Within DFT (PBEsol), GaAlP2 (space group P3m1) is found to have a cell volume of 243.5 Å³ and a number of formula units Z of 3.
Within r2SCAN meta-GGA, NaBa4Sc2B8O18ICl2 (space group P42nm) is found to have a volume of the unit cell of 1054 Å³, a number of formula units Z of 2 and a volume per atom of 14.64 Å³.
Within PBE+D3, BaCaF2Cl2 (space group R3m) is found to have a unit cell volume (hexagonal axes) of 423.0 Å³ and a number of atoms in the cell of 18.
Within r²SCAN+rVV10, Bi6US12 (space group R-3) is found to have a volume of the unit cell (hexagonal axes, 57 atoms) of 1469 Å³ and a volume per atom of 25.77 Å³.